formula; method; remark; result
strontium zirconate (110) [Pm-3m]/AlGaAs2(100) [P-4m2] [zincblende (110)]; r2SCAN+rVV10 with HSE06 band edges; -; "valence offset (film less substrate) -3.14 eV; conduction offset (film less substrate) -0.04 eV"
zinc germanium phosphide (110) [I-42d]/copper indium sulfide (110) [I-42d]; r2SCAN+rVV10 with HSE06 band edges; not checked against measurements; "valence offset (film less substrate) 0.19 eV; conduction offset (film less substrate) 0.87 eV"
RbErO2(10-14) [R-3m]/silicon(111) [Fd-3m]; r2SCAN+rVV10 with HSE06 band edges; 4f levels left out; "valence offset (film less substrate) -3.90 eV; conduction offset (film less substrate) 0.0710 eV"
barium molybdate (001) [I41/a]/scandium fluoride (100) [Pm-3m]; r2SCAN+rVV10 with HSE06 band edges; -; "valence offset (film less substrate) 2.36 eV; conduction offset (film less substrate) -0.91 eV"
dicesium trisulfide (010) [Cmc21]/silicon(110) [Fd-3m], coincidence cell 3; r2SCAN+rVV10 with HSE06 band edges; -; "valence offset (film less substrate) -1.14 eV; conduction offset (film less substrate) 0.161 eV"
gallium phosphide (110) [F-43m]/Mg3Nb6O11(11-20) [P-3m1]; r2SCAN+rVV10 with HSE06 band edges; -; "valence offset (film less substrate) -0.474 eV; conduction offset (film less substrate) 0.557 eV"
silver iodide (110) [F-43m]/HgCdTe2(100) [P-4m2] [zincblende (110)], coincidence cell 4; r2SCAN+rVV10 with dielectric-dependent hybrid r2SCAN band edges; this method missed its lab check; "valence offset (film less substrate) -0.62 eV; conduction offset (film less substrate) 1.84 eV"
R-3m KNdS2(0001) on Pm-3m BaSnO3(100), fit 2; r2SCAN+rVV10 with HSE06 band edges; 4f levels left out; "valence offset (film less substrate) 1.99 eV; conduction offset (film less substrate) 2.48 eV"
calcium titanate (010) [Pnma]/tantalum(V) nitride (110) [Cmcm]; r2SCAN+rVV10 with HSE06 band edges; -; "valence offset (film less substrate) -1.66 eV; conduction offset (film less substrate) 0.0343 eV"
calcium cyanamide (01-12) [R-3m]/La4O4Se3(110) [Amm2]; r2SCAN+rVV10 with HSE06 band edges; -; "valence offset (film less substrate) -0.661 eV; conduction offset (film less substrate) 1.96 eV"
Cmc21 Bi2SiO5(110) on I-42d CuInS2(110); r2SCAN+rVV10 with HSE06 band edges; -; "valence offset (film less substrate) -1.99 eV; conduction offset (film less substrate) 0.560 eV"
Pa-3 SrN2O6(111) on P-6m2 InSe(0001); r2SCAN+rVV10 with HSE06 band edges; -; "valence offset (film less substrate) -4.22 eV; conduction offset (film less substrate) 0.46 eV"
cadmium selenide (10-10) [P63mc]/gallium nitride (100) [F-43m]; r2SCAN+rVV10 with HSE06 band edges; -; "valence offset (film less substrate) 0.52 eV; conduction offset (film less substrate) -1.03 eV"
NdRhO3(100) [Pnma]/LuNiSb(110) [F-43m]; r2SCAN+rVV10 with HSE06 band edges; 4f levels left out; "valence offset (film less substrate) -1.34 eV; conduction offset (film less substrate) 0.58 eV"
gadolinium tantalate (001) [P2/c]/molybdenum disulfide (0001) [R3m]; r2SCAN+rVV10 with HSE06 band edges; 4f levels left out; "valence offset (film less substrate) -2.65 eV; conduction offset (film less substrate) 1.54 eV"
silica(001) [I-42d]/lead sulfide (100) [Fm-3m]; r2SCAN+rVV10 with HSE06 band edges; -; valence offset (film less substrate) -4.30 eV
Ima2 Ba2In2O5(100) on I-4 Cu2ZnGeTe4(001); r2SCAN+rVV10 with HSE06 band edges; -; "valence offset (film less substrate) -1.40 eV; conduction offset (film less substrate) 0.390 eV"
barium titanate (100) [Amm2]/palladium diselenide (001) [Pbca]; r2SCAN+rVV10 with HSE06 band edges; -; valence offset (film less substrate) -1.95 eV
LiAlSi(110) [F-43m]/AlWO4(20-1) [C2/m]; r2SCAN+rVV10 with HSE06 band edges; -; "valence offset (film less substrate) 1.90 eV; conduction offset (film less substrate) 0.0285 eV"
lithium peroxide (10-12) [P63/mmc]/HfPdSn(110) [F-43m]; r2SCAN+rVV10 with HSE06 band edges; -; "valence offset (film less substrate) -1.63 eV; conduction offset (film less substrate) 2.15 eV"
SrCaSi(100) [Pnma]/terbium phosphate (110) [I41/amd]; r2SCAN+rVV10 with HSE06 band edges; 4f levels left out; "valence offset (film less substrate) 5.71 eV; conduction offset (film less substrate) -1.36 eV"
tungsten disulfide (0001) [P63/mmc]/chromia(0001) [R-3c]; r2SCAN+rVV10 with HSE06 band edges; -; "valence offset (film less substrate) 0.776 eV; conduction offset (film less substrate) -2.26 eV"
I-42d ZnGeAs2(110) on P-4m2 Ga2AsP(100) [zincblende (110)]; r2SCAN+rVV10 with dielectric-dependent hybrid r2SCAN band edges; not checked against measurements; "valence offset (film less substrate) 0.31 eV; conduction offset (film less substrate) -0.56 eV"
LiTa3O8(110) [C2/c]/copper gallium sulfide (110) [I-42d]; r2SCAN+rVV10 with HSE06 band edges; -; "valence offset (film less substrate) -3.43 eV; conduction offset (film less substrate) -0.704 eV"